Calculated properties

Compound & Space group & Case & Theory & Remark & Result \\
\hline
Ag$_{2}$HgSiSe$_{2}$S$_{2}$ & Fmm2, no. 42 & sulfur vacancy (VS), in the growth that favours it most & r2SCAN with HSE06 band edges & further charges may be stable & E$_{form}$ (E$_{F}$ at midgap) 1.52 eV \\
FeCo$_{3}$Ge & Cmcm, no. 63 & - & r2SCAN & - & resistivity–mean free path product along the worst axis 17.4 ×10⁻¹⁶ Ω m²; transport spin polarisation 78 % \\
ordered Ti$_{2}$Ga$_{0.5}$Al$_{2.5}$ & P4/m, no. 83 & - & r2SCAN & - & Ti 3d partial density of states at the Fermi level per eV per Ti atom 1.07; Ga 4s partial density of states at the Fermi level per eV per Ga atom 0.010; Ga 4p partial density of states at the Fermi level per eV per Ga atom 0.18; Al 3p partial density of states at the Fermi level per eV per Al atom 0.17 \\
RbCeMnO$_{4}$ & Imma, no. 74 & - & r2SCAN+U & - & energy above the convex hull 264 meV per atom; crystallographic density D$_{x}$ 5.11 g/cm3 \\